Computed values

Calculations on a Zn atom occupying a Ga lattice site (Zn_Ga) in Sc2RhGa3 (P63/mmc) (1-in-18 replacement) with MACE-MPA-0 (machine-learned potential) yield a substitution energy E_sub of 0.46 eV.

With r²SCAN+rVV10, we obtain for Ag6TeS2 (C2/m) a volume per atom of 24.2 A^3/atom.

Calculations on holes in chalcopyrite CaGeN2 with HSE06+SOC yield a maximum power factor divided by relaxation time at 600 K with a Seebeck coefficient magnitude of at least 100 μV/K of 15 ×10¹⁰ W/(m K² s).

Calculations on Na2CeSbS4 (P2/m) with HSE06 hybrid DFT yield a calculated Eg of 1.95 eV.

Calculations on Ca2NH (P-3m1) with r2SCAN meta-GGA yield a lowest Γ-point phonon frequency excluding acoustic modes (imaginary reported as negative) of 181.3 1/cm.

With r²SCAN+rVV10 shifted to the HSE06 gap, we obtain for KTl2UCl8 (P2/m) a static refractive index n(0) of 1.91, an optical dielectric constant of 3.66, a refractive index at 589 nm of 2.09, a zero-frequency electronic birefringence Δn(0) of 0.123, an optical anisotropy Δn (589 nm) of 0.429 and a direct optical absorption onset E_onset at 1 μm⁻¹ of 1.97 eV.

With r2SCAN meta-GGA, we obtain for CaZn2As2 (P-3m1) (temperature: 300) a largest principal value of the r2SCAN BTE lattice thermal conductivity tensor at 300 K of 5.43 W m⁻¹ K⁻¹, an average LTC at 300 K excluding isotope scattering, from r2SCAN Boltzmann transport calculations of 4.78 W m⁻¹ K⁻¹, a 4-phonon to total scattering rate ratio for heat-carrying modes (phonon BTE, r2SCAN, 300 K) of 7.2 %, a mean free path above which phonons carry half of the heat at 300 K (Boltzmann transport, r²SCAN) of 41.5 nm, a lattice thermal conductivity along the a axis at 300 K from the Boltzmann transport equation with r2SCAN of 5.43 W m⁻¹ K⁻¹ and a BTE-calculated b-direction phonon thermal conductivity κph at 300 K in r2SCAN of 5.43 W m⁻¹ K⁻¹.

With PET-OMat-S (machine-learned potential), we obtain for Al3Ga3Sb4As2 (P3m1) a modulus of rigidity (Hill average) of 30.43 GPa, a Young's modulus (Voigt–Reuss–Hill average) of 76.03 GPa, an elastic tensor component C11 of 95.03 GPa, an elastic tensor component C12 of 30.17 GPa, an elastic tensor component C13 of 24.79 GPa and an elastic tensor component C33 of 105.6 GPa.